DFT results

Formula & Space group & Functional & Result \\
\hline
W2RuIr4Cu intermetallic & P3m1, no. 156 & DFT (r2SCAN) & unit cell volume (8 atoms) 114.1 Å³; volume per atom 14.27 Å³ \\
Y3CuGeSe7 & P63 & r²SCAN+rVV10 & unit-cell volume (24 atoms) 553.4 Å³ \\
rubidium copper vanadium sulfide RbCu2VS4 & Ama2, no. 40 & optB88-vdW & volume of the unit cell 725.1 Å³; number of formula units Z 4; volume per atom 22.66 Å³ \\
NaCdIn2 intermetallic & R-3m, no. 166 & r²SCAN+rVV10 & volume of the unit cell (hexagonal axes, 36 atoms) 859.3 Å³; volume per atom 23.87 Å³ \\
B2KNbO6 & R-3, no. 148 & DFT (r2SCAN) & volume of the conventional unit cell (hexagonal axes, Z = 3) 375.9 Å³; volume per atom 12.53 Å³ \\
CuSb4AlTe8 & C2/m & DFT (LDA) & cell volume (Z = 2) 782.9 Å³ \\
LuV4Fe2Si6 & Immm & DFT-PBE & unit cell volume 361.4 Å³; number of atoms in the cell 26; volume per atom 13.90 Å³ \\
lithium indium gallium telluride Li2InGaTe4 & I-4, no. 82 & hybrid DFT (HSE06) & unit-cell volume 505.0 Å³; number of atoms in the cell 16 \\
As4Cu8Li2Mg2S13 & I222, no. 23 & DFT (r2SCAN) & unit cell volume (58 atoms) 1115 Å³; volume per atom 19.23 Å³ \\
indium gallium arsenide InGa3As4 & P3m1, no. 156 & GFN1-xTB (tight binding) & volume of the unit cell 194.7 Å³; number of formula units Z 1 \\
scandium antimonide Sc5Sb2 & Cmcm, no. 63 & r²SCAN+rVV10 & unit cell volume 650.2 Å³; number of atoms in the cell 28; volume per atom 23.22 Å³ \\
cerium iridium nitride Ce2IrN3 & Immm, no. 71 & DFT (r2SCAN) & unit cell volume (12 atoms) 169.6 Å³; volume per atom 14.13 Å³ \\